First-principles data

Task: estimate the r²SCAN+U+rVV10 result for Br6 Mn1 Pb1 Tl2 in R3̄, no. 148.
Answer: absolute value of the nuclear quadrupole coupling constant of manganese 2.59 MHz, highest Mn NQR frequency 0.778 MHz, Vzz(Br) 16.5 ×10²¹ V/m², bromine electric field gradient (EFG) asymmetry parameter 0.10, absolute value of the nuclear quadrupole coupling constant of bromine 123 MHz and highest Br NQR frequency 61.5 MHz

Q: What does r²SCAN+rVV10 give for Cu1 F6 Ta1 in C2/m, no. 12?
A: The absolute value of the nuclear quadrupole coupling constant of tantalum is 1503 MHz and the highest Ta NQR frequency is 308 MHz.

Task: estimate the DFT-r2SCAN result for Ga3 Pt2 Ti3 in P6̄2m, no. 189.
Answer: absolute value of the nuclear quadrupole coupling constant of gallium 30.2 MHz and highest Ga NQR frequency 15.8 MHz

Task: estimate the DFT-r2SCAN result for Ca2ZrPt7P3 in I-4m2.
Answer: absolute value of the nuclear quadrupole coupling constant of zirconium 1.49 MHz and highest Zr NQR frequency 0.448 MHz

Q: What does DFT-r2SCAN give for In6 La1 Zr1 in P4/mmm, no. 123?
A: The absolute value of the nuclear quadrupole coupling constant of zirconium is 17.5 MHz and the highest Zr NQR frequency is 5.24 MHz.

Task: estimate the DFT-r2SCAN result for CaMg2Sn3 in Cmmm.
Answer: absolute value of the nuclear quadrupole coupling constant of magnesium 0.794 MHz and highest Mg NQR frequency 0.223 MHz

Task: estimate the r²SCAN+rVV10 result for Ba1 Bi1 Pt1 in Imma, no. 74.
Answer: absolute value of the nuclear quadrupole coupling constant of bismuth 582 MHz and highest Bi NQR frequency 96.7 MHz

Task: estimate the r²SCAN+rVV10 result for ordered Rb₀.₅K₀.₅InI₂ in P2/m, no. 10.
Answer: absolute value of the nuclear quadrupole coupling constant of potassium 0.329 MHz and highest K NQR frequency 0.173 MHz

Task: estimate the DFT-r2SCAN result for Cs1 F6 Hg1 K1 in P3m1, no. 156.
Answer: absolute value of the nuclear quadrupole coupling constant of potassium 0.774 MHz and highest K NQR frequency 0.387 MHz

Q: What does DFT-r2SCAN give for ZrNb2Ga in Cmcm?
A: The absolute value of the nuclear quadrupole coupling constant of gallium is 21.1 MHz and the highest Ga NQR frequency is 10.7 MHz.

Q: What does DFT-r2SCAN give for B2 Co1 Mn2 in Cmmm, no. 65?
A: The absolute value of the nuclear quadrupole coupling constant of cobalt is 21.7 MHz, the highest Co NQR frequency is 4.63 MHz, the Vzz(B) is 0.25 ×10²¹ V/m², the boron electric field gradient (EFG) asymmetry parameter is 0.61, the absolute value of the nuclear quadrupole coupling constant of boron is 0.244 MHz and the highest B NQR frequency is 0.129 MHz.

Task: estimate the r²SCAN+U result for RbMgPuCl6 in P-31c.
Answer: absolute value of the nuclear quadrupole coupling constant of magnesium 0.429 MHz, highest Mg NQR frequency 0.124 MHz, Vzz(Cl) -4.55 ×10²¹ V/m², chlorine electric field gradient (EFG) asymmetry parameter 0.38, absolute value of the nuclear quadrupole coupling constant of chlorine 9.00 MHz and highest Cl NQR frequency 4.61 MHz

Task: estimate the DFT-r2SCAN result for K2 Mg1 O2 in Ibam, no. 72.
Answer: absolute value of the nuclear quadrupole coupling constant of magnesium 9.42 MHz, highest Mg NQR frequency 2.75 MHz, Vzz(O) -1.48 ×10²¹ V/m², oxygen electric field gradient (EFG) asymmetry parameter 0.59, absolute value of the nuclear quadrupole coupling constant of oxygen 0.918 MHz and highest O NQR frequency 0.260 MHz

Task: estimate the DFT-r2SCAN result for Bi1 F7 Ga2 O1 in Imm2, no. 44.
Answer: absolute value of the nuclear quadrupole coupling constant of gallium 25.3 MHz, highest Ga NQR frequency 13.3 MHz, Vzz(O) -10.4 ×10²¹ V/m², oxygen electric field gradient (EFG) asymmetry parameter 0.19, absolute value of the nuclear quadrupole coupling constant of oxygen 6.42 MHz and highest O NQR frequency 1.91 MHz

Task: estimate the DFT-r2SCAN result for K2 O6 Sc2 Sn1 in C2/m, no. 12.
Answer: absolute value of the nuclear quadrupole coupling constant of scandium 18.9 MHz, highest Sc NQR frequency 4.04 MHz, Vzz(Sn) 6.76 ×10²¹ V/m² and tin electric field gradient (EFG) asymmetry parameter 0.36

Task: estimate the r²SCAN+rVV10 result for C₁₀H₁₂ClNO₂ in P1̄, no. 2.
Answer: absolute value of the nuclear quadrupole coupling constant of chlorine 68.5 MHz and highest Cl NQR frequency 34.3 MHz

Q: What does r²SCAN+rVV10 give for Au4 Ba3 Sr2 Zn2 in P3̄m1, no. 164?
A: The absolute value of the nuclear quadrupole coupling constant of zinc is 23.5 MHz and the highest Zn NQR frequency is 7.04 MHz.

Task: estimate the DFT-r2SCAN result for Co1 Cr1 Ir2 in Cmcm, no. 63.
Answer: absolute value of the nuclear quadrupole coupling constant of cobalt 13.7 MHz and highest Co NQR frequency 2.93 MHz

Q: What does r²SCAN+rVV10 give for Br3 Cs1 Rb1 Tl1 in P2₁/m, no. 11?
A: The absolute value of the nuclear quadrupole coupling constant of rubidium is 7.21 MHz, the highest Rb NQR frequency is 3.61 MHz, the Vzz(Tl) is 7.28 ×10²¹ V/m² and the thallium electric field gradient (EFG) asymmetry parameter is 0.45.

Q: What does DFT-r2SCAN give for Fe3 Mn1 Ta2 in R3̄m, no. 166?
A: The absolute value of the nuclear quadrupole coupling constant of manganese is 29.6 MHz, the highest Mn NQR frequency is 8.89 MHz, the Vzz(Fe) is -4.20 ×10²¹ V/m² and the iron electric field gradient (EFG) asymmetry parameter is 0.08.

Q: What does DFT-r2SCAN give for Co1 Rh1 Ti2 in P4/mmm, no. 123?
A: The absolute value of the nuclear quadrupole coupling constant of cobalt is 21.1 MHz, the highest Co NQR frequency is 4.51 MHz, the Vzz(Rh) is 4.87 ×10²¹ V/m² and the rhodium electric field gradient (EFG) asymmetry parameter is 0.00.

Q: What does DFT-r2SCAN give for Bi2 Sc6 V1 in P6̄2m, no. 189?
A: The absolute value of the nuclear quadrupole coupling constant of bismuth is 16.9 MHz and the highest Bi NQR frequency is 2.82 MHz.

Task: estimate the DFT-r2SCAN result for As2 Co2 Pr1 in I4/mmm, no. 139.
Answer: absolute value of the nuclear quadrupole coupling constant of arsenic 96.9 MHz and highest As NQR frequency 48.5 MHz

Task: estimate the DFT-r2SCAN result for Ga2 Ir2 Mg1 Sc1 in P3̄m1, no. 164.
Answer: absolute value of the nuclear quadrupole coupling constant of magnesium 6.39 MHz, highest Mg NQR frequency 1.92 MHz, Vzz(Ga) 8.80 ×10²¹ V/m², gallium electric field gradient (EFG) asymmetry parameter 0.00, absolute value of the nuclear quadrupole coupling constant of gallium 36.4 MHz and highest Ga NQR frequency 18.2 MHz